DFT results

[r²SCAN+SOC] Ti(TeO3)2 (P21/c), electrons: Seebeck coefficient (1e+18 cm⁻³ doping, 600 K) = -703 uV/K, Seebeck coefficient (1e+19 cm⁻³ doping, 600 K) = -506 uV/K, Seebeck coefficient (1e+20 cm⁻³ doping, 600 K) = -316 uV/K, Seebeck coefficient (1e+21 cm⁻³ doping, 600 K) = -152 uV/K
[r2SCAN meta-GGA] Al2SnB2O6F2 (I41/amd), for T = 300 K: lattice thermal conductivity (κl) along [100] = 3.7 W/(m·K), lattice thermal conductivity along the b axis = 3.7 W/(m·K), lattice part of the thermal conductivity along c = 4.4 W/(m·K)
[r²SCAN+rVV10] Cs2Mg(SCN)4·2H2O (C2/c): cV(298 K) = 0.643 J g⁻¹ K⁻¹
[TPSSh] Cs2PdF6 (cesium palladium fluoride) (P-3m1), at a pressure of 5 GPa: computed smallest direct gap = 3.727 eV
[HSE06 hybrid DFT] ZnAl4O7 (C2/c), (100) surface, ending in half a plane of ZnO over AlO2, from the bulk band edges: surface ionisation energy = 8.4 eV
[r²SCAN+rVV10] C15H13AgN8O3 (P-1): Ag 4d orbital occupancy per atom = 9.9, centre of gravity of the occupied Ag 4d states with respect to the top of the valence band = -1.24 eV, C 2p orbital occupancy per atom = 2.8, centre of gravity of the occupied C 2p states with respect to the top of the valence band = -5.29 eV, O 2p orbital occupancy per atom = 4.5, centre of gravity of the occupied O 2p states with respect to the top of the valence band = -3.25 eV
[r²SCAN+rVV10] Al2SeS2 (C2/m) (remark: without LO-TO splitting): highest optical phonon frequency at Γ = 503 cm⁻¹
[r2SCAN meta-GGA] Pd4AgZn3 (Pmmm) (remark: metallic, and in good metals electrons carry most of the heat): Pugh ratio (K/G) = 3.28, speed of sound (longitudinal) = 4.54 km/s, shear wave velocity = 2.11 km/s, mean sound velocity vm = 2.38 km/s, Debye temperature (ΘD) = 290 K, κph,min = 0.82 W/(m·K)
[r²SCAN+rVV10] ErTlP2Se6 (P21), for T = 300 K: lattice thermal conductivity (κl) along [100] = 0.83 W/(m·K), lattice thermal conductivity along the b axis = 0.80 W/(m·K), lattice part of the thermal conductivity along c = 0.45 W/(m·K)
[r²SCAN with HSE06 band edges] Mg on AlP(001) (remark: this method failed a lab check: a barrier's change between two contacts on one III–V crystal; this method failed a lab check: a barrier's change between two nitrides or other such compounds on Si or Ge): n-type SBH = 0.665 eV, p-type SBH = 1.59 eV
[SevenNet-0 (machine-learned potential)] intermetallic CoPt7 (Fm-3m), -2% (001) biaxial strain: energy relative to the unstrained structure = 5.955 meV per atom, average in-plane stress (σxx + σyy)/2 (tensile > 0) = -3.291 GPa
[r²SCAN+U] ZnWF6 (R-3): local magnetic moment on W = 0.96 Bohr magnetons